crystal; symmetry; method; remark; ΔH_f [eV atom⁻¹]
CuCrTiS₄ (copper chromium titanium sulfide); No. 46; r2SCAN; -; -1.15
Cu2Zn2O3; C2; r2SCAN; -; -1.02
Zn2Co3IrS8; P4332; r2SCAN; -; -0.65
FeAuF₆ (iron gold fluoride); No. 148; vdW-DF-C09; doubtful: it includes the strain energy of another functional's geometry; -1.59
Cs₆Te₂Se; No. 71; r2SCAN+rVV10; -; -1.25
MgBe2TeO6; C2/c; r2SCAN; -; -2.20
Ir-Co compound IrCo₃; No. 44; HSE06; doubtful: it includes the strain energy of another functional's geometry; -0.05
C14 ScFe₂; No. 194; HSE06+D3; -; -0.09